Simulation summary

DFT (r2SCAN) run on Mg₅TiPd₆ [#65] finished: absorption of a small sphere in water (400 to 700 nm) = 21 μm²/μm³, absorption of a small sphere in water (700 to 1350 nm) = 4.6 μm²/μm³
DFT (r2SCAN) run on NbNi6Ga [P4/mmm] finished: absorption of a small sphere in water (400 to 700 nm) = 11 μm²/μm³, absorption of a small sphere in water (700 to 1350 nm) = 2.3 μm²/μm³
DFT (r2SCAN) run on MgPd4Bi [C2/m] finished: absorption of a small sphere in water (400 to 700 nm) = 21 μm²/μm³, absorption of a small sphere in water (700 to 1350 nm) = 4.9 μm²/μm³
DFT (r2SCAN) run on SrAu6Al3 [P1] finished: absorption of a small sphere in water (400 to 700 nm) = 18 μm²/μm³, absorption of a small sphere in water (700 to 1350 nm) = 3.8 μm²/μm³
DFT (r2SCAN) run on La₂Ni₅Si₃ [#72] finished: absorption of a small sphere in water (400 to 700 nm) = 22 μm²/μm³, absorption of a small sphere in water (700 to 1350 nm) = 6.2 μm²/μm³
DFT (r2SCAN) run on ScTaAl₄ [#216] finished: absorption of a small sphere in water (400 to 700 nm) = 10 μm²/μm³, absorption of a small sphere in water (700 to 1350 nm) = 2.9 μm²/μm³
DFT (r2SCAN) run on Ni₂PtAu [#123] finished: absorption of a small sphere in water (400 to 700 nm) = 17 μm²/μm³, absorption of a small sphere in water (700 to 1350 nm) = 3.1 μm²/μm³
r2SCAN+rVV10 run on Ba3Pd2As3 [Cmcm] finished: absorption of a small sphere in water (400 to 700 nm) = 14 μm²/μm³, absorption of a small sphere in water (700 to 1350 nm) = 5.2 μm²/μm³
DFT (r2SCAN) run on Ni₄CuN [#15] finished: absorption of a small sphere in water (400 to 700 nm) = 18 μm²/μm³, absorption of a small sphere in water (700 to 1350 nm) = 5.1 μm²/μm³
DFT (r2SCAN) run on LaY₄Al₅ [#123] finished: absorption of a small sphere in water (400 to 700 nm) = 13 μm²/μm³, absorption of a small sphere in water (700 to 1350 nm) = 3.0 μm²/μm³
DFT (r2SCAN) run on Sc₃Ni₂IrAl₃ [#189] finished: absorption of a small sphere in water (400 to 700 nm) = 18 μm²/μm³, absorption of a small sphere in water (700 to 1350 nm) = 6.6 μm²/μm³
DFT (r2SCAN) run on FeCo₆Ge [#187] finished: absorption of a small sphere in water (400 to 700 nm) = 12 μm²/μm³, absorption of a small sphere in water (700 to 1350 nm) = 3.8 μm²/μm³
DFT (r2SCAN) run on Ba₂Mg₄InSi₃ [#115] finished: absorption of a small sphere in water (400 to 700 nm) = 11 μm²/μm³, absorption of a small sphere in water (700 to 1350 nm) = 7.8 μm²/μm³
DFT (r2SCAN) run on Nb2Zn2Al [Cmmm] finished: absorption of a small sphere in water (400 to 700 nm) = 14 μm²/μm³, absorption of a small sphere in water (700 to 1350 nm) = 4.8 μm²/μm³
DFT (r2SCAN) run on ZrTaC [#156] finished: absorption of a small sphere in water (400 to 700 nm) = 13 μm²/μm³, absorption of a small sphere in water (700 to 1350 nm) = 5.7 μm²/μm³
DFT (r2SCAN) run on Ba2AgGa [P21/m] finished: absorption of a small sphere in water (400 to 700 nm) = 28 μm²/μm³, absorption of a small sphere in water (700 to 1350 nm) = 6.9 μm²/μm³
DFT (r2SCAN) run on Y₂Ag₂Sn₃ [#63] finished: absorption of a small sphere in water (400 to 700 nm) = 12 μm²/μm³, absorption of a small sphere in water (700 to 1350 nm) = 4.8 μm²/μm³
DFT (r2SCAN) run on SrNbO3 [Imma] finished: absorption of a small sphere in water (400 to 700 nm) = 11 μm²/μm³, absorption of a small sphere in water (700 to 1350 nm) = 51 μm²/μm³
DFT (r2SCAN) run on LaIn₂ [#227] finished: absorption of a small sphere in water (400 to 700 nm) = 12 μm²/μm³, absorption of a small sphere in water (700 to 1350 nm) = 4.2 μm²/μm³
DFT (r2SCAN) run on Zn₃Sn [#2] finished: absorption of a small sphere in water (400 to 700 nm) = 8.3 μm²/μm³, absorption of a small sphere in water (700 to 1350 nm) = 3.0 μm²/μm³
DFT (r2SCAN) run on ScHf₂InC [#123] finished: absorption of a small sphere in water (400 to 700 nm) = 7.4 μm²/μm³, absorption of a small sphere in water (700 to 1350 nm) = 3.6 μm²/μm³
DFT (r2SCAN) run on TaRh₆In₅ [#65] finished: absorption of a small sphere in water (400 to 700 nm) = 13 μm²/μm³, absorption of a small sphere in water (700 to 1350 nm) = 4.9 μm²/μm³
DFT (r2SCAN) run on LaPd₂PtGe [#107] finished: absorption of a small sphere in water (400 to 700 nm) = 16 μm²/μm³, absorption of a small sphere in water (700 to 1350 nm) = 6.1 μm²/μm³
DFT (r2SCAN) run on Mg₄NiPt₃ [#139] finished: absorption of a small sphere in water (400 to 700 nm) = 21 μm²/μm³, absorption of a small sphere in water (700 to 1350 nm) = 4.1 μm²/μm³